Computed values

compound	space group	functional	E_CB2 − E_CB1 [eV]	hole effective mass [m_0]	m*_DOS,h [m_0]	N_v at 300 K [cm⁻³]
LiDy2CuO2Se2	P-4m2, no. 115	DFT (r2SCAN)	0.03	0.99	2.9	1.3e+20